Simulation summary

PBE+U gives the barium holmium cobalt oxide BaHoCo4O7 in Cmc2_1 a volume of the unit cell (Z = 4) of 725.9 Å³ and a volume per atom of 13.96 Å³.
revPBE gives the gallium indium oxide GaInO3 in R3c a volume of the unit cell (hexagonal axes) of 351.9 Å³ and a number of formula units Z of 6.
r2SCAN meta-GGA gives As3BiTe6 in P2_1/m a volume of the unit cell of 676.3 Å³, a number of atoms in the cell of 20 and a volume per atom of 33.82 Å³.
DFT (PBEsol) gives the zirconium platinum nickel germanide Zr2PtNiGe4 in Pm a volume of the unit cell of 136.1 Å³, a number of formula units Z of 1 and a volume per atom of 17.01 Å³.
PET-OMAD-S (machine-learned potential) predicts that LaTi2Ga4 in I4/mmm has a volume of the unit cell (Z = 2) of 250.6 Å³ and a volume per atom of 17.90 Å³.
r2SCAN meta-GGA predicts that CdSSeTe4Zn5 in Cm has a volume of the unit cell (Z = 2) of 646.3 Å³.
r2SCAN meta-GGA gives Y2CoIrSi4 in Amm2 a volume of the unit cell of 271.4 Å³ and a number of formula units Z of 2.
r2SCAN meta-GGA gives CaF6Te in C2/m a volume of the unit cell (16 atoms) of 311.7 Å³.
DFT (PBE) predicts that Rb2NiFeO4 in I-4 has a volume of the unit cell of 270.7 Å³, a number of formula units Z of 2 and a volume per atom of 16.92 Å³.
GFN1-xTB (tight binding) predicts that Ge2C in I-4m2 has a volume of the unit cell of 193.6 Å³ and a number of atoms in the cell of 12.
PET-OMat-S (machine-learned potential) gives IrAg2Ni in I4/mmm a volume of the unit cell (8 atoms) of 121.2 Å³ and a volume per atom of 15.15 Å³.
PET-OMAD-S (machine-learned potential) gives CCdN2 in R-3m a volume of the unit cell (hexagonal axes, 12 atoms) of 156.6 Å³ and a volume per atom of 13.05 Å³.
DFT-LDA predicts that Zn5S2SeTe2 in C2221 has a volume of the unit cell of 902.3 Å³ and a number of atoms in the cell of 40.
HISS gives Al6FeHfOs2Ti2 in Imm2 a volume of the unit cell (24 atoms) of 339.8 Å³.
DFT (PBE) gives chalcopyrite As2CdSn in I-42d a volume of the unit cell of 470.6 Å³ and a number of atoms in the cell of 16.
r2SCAN meta-GGA gives CoSnSi in P21/m a volume of the unit cell (Z = 2) of 93.77 Å³.
MACE-MPA-0+D3(BJ) (machine-learned potential) predicts that the sodium scandium hafnium oxide NaScHf2O6 in Amm2 has a volume of the unit cell (20 atoms) of 272.4 Å³.
DFT (PBEsol) predicts that intermetallic WRhNi6 in I4/mmm has a volume of the unit cell (Z = 2) of 182.7 Å³ and a volume per atom of 11.42 Å³.
MACE-MPA-0 (machine-learned potential) gives FeCoNi2 in R3m a volume of the unit cell (hexagonal axes) of 273.8 Å³, a number of atoms in the cell of 24 and a volume per atom of 11.41 Å³.
r2SCAN meta-GGA gives intermetallic Y3PdZn2 in P4/mmm a volume of the unit cell (6 atoms) of 133.0 Å³.
HSE06 hybrid DFT gives intermetallic Sr2CuIn3 in Cm a volume of the unit cell (Z = 2) of 335.0 Å³.
DFT (PBEsol) gives intermetallic VIr in Pmma a volume of the unit cell of 53.84 Å³ and a number of formula units Z of 2.
DFT (PBEsol) gives the calcium niobium oxide Ca4Nb2O9 in P6_3/m a volume of the unit cell of 409.9 Å³ and a number of formula units Z of 2.
DFT (PBE) predicts that the scandium aluminum nitride Sc2AlN3 in I4/mmm has a volume of the unit cell of 127.6 Å³ and a number of atoms in the cell of 12.
PET-OMat-S (machine-learned potential) predicts that cubic Laves phase Al2La in Fd-3m has a volume of the unit cell (Z = 8) of 542.0 Å³.
vdW-DF-cx gives Ni3B in Pnma a volume of the unit cell of 147.0 Å³ and a number of formula units Z of 4.
r²SCAN+rVV10 gives La2NiN2 in I4/mmm a volume of the unit cell (Z = 2) of 168.4 Å³.
DFT (PBEsol) gives Al2PSb in R3m a volume of the unit cell (hexagonal axes, 24 atoms) of 589.5 Å³ and a volume per atom of 24.56 Å³.
PET-OMAD-S (machine-learned potential) gives the iridium selenide Ir3Se8 in R-3 a volume of the unit cell (hexagonal axes, Z = 3) of 631.5 Å³.
SevenNet-l3i5 (machine-learned potential) gives In7P4As2Sb in Cm a volume of the unit cell (28 atoms) of 802.1 Å³ and a volume per atom of 28.65 Å³.
r2SCAN meta-GGA predicts that KLi(OCN)2 in C2/m has a volume of the unit cell of 230.1 Å³ and a number of formula units Z of 2.
r2SCAN meta-GGA gives the zirconium rhodium silicide ZrRhSi in P2_1/m a volume of the unit cell of 287.5 Å³ and a number of formula units Z of 6.